DFT results

Ni4HgSb [C2/m] / MACE-MPA-0 (machine-learned potential) / B0: 133 GPa
CaZnF4 [Cmc2_1] / r²SCAN / B0: 75 GPa
ZnC2O4 [P2_1/c] / r²SCAN+rVV10 / B0: 63 GPa
La2Rh5InB2 [P4/mbm] / r²SCAN / B0: 153 GPa